Calculated properties

Q: What does PBEsol+DMFT give for tetragonal LaCoPO in P4/nmm?
A: The Sommerfeld coefficient γ is 8.208 mJ/(mol K²).

Q: What does PBEsol+DMFT give for monoclinic Ni9CuAg2 in C2/m?
A: The Sommerfeld coefficient γ is 276.7 mJ/(mol K²).

Q: What does PBEsol+DMFT give for orthorhombic Nb2WHfO8 in Cmmm?
A: The Sommerfeld coefficient γ is 23.57 mJ/(mol K²).

Q: What does PBEsol+DMFT give for rhombohedral RhPdO2 in R-3m?
A: The Sommerfeld coefficient γ is 1.812 mJ/(mol K²).

Q: What does PBEsol+DMFT give for Ti4Mn3Pd in P4/mmm (-0.8% uniaxial strain along [110])?
A: The Sommerfeld coefficient γ is 27.936 mJ/(mol K²).

Q: What does PBEsol+DMFT give for Zn2GeVP4 in I-4 (on the lattice of Zn2GeSiP4)?
A: The Sommerfeld coefficient γ is 22.336 mJ/(mol K²).

Q: What does PBEsol+DMFT give for tetragonal SiPd2 in I4/mmm?
A: The Sommerfeld coefficient γ is 2.064 mJ/(mol K²).
Experiment gives SiPd2 (P-62m) a Sommerfeld coefficient of 1.659 mJ/(mol K²) (low-temperature specific heat).

Task: estimate the PBEsol+DMFT result for cubic HfPd4Au in F-43m.
Answer: Sommerfeld coefficient γ 6.210 mJ/(mol K²)

Q: What does PBEsol+DMFT give for tetragonal Ti3VCo4 in P4/mmm?
A: The Sommerfeld coefficient γ is 53.040 mJ/(mol K²).

Q: What does PBEsol+DMFT give for trigonal Ni2CoCuIn2 in P3m1 ((0001)-plane biaxial strain: -3%)?
A: The Sommerfeld coefficient γ is 16.602 mJ/(mol K²).

Task: estimate the PBEsol+DMFT result for tetragonal LaCoBN in P4/nmm.
Answer: Sommerfeld coefficient γ 2.256 mJ/(mol K²)

Q: What does PBEsol+DMFT give for the (311) surface of VCo3 in Pm-3m (4.2 Å film)?
A: The Sommerfeld coefficient γ is 26.656 mJ/(mol K²).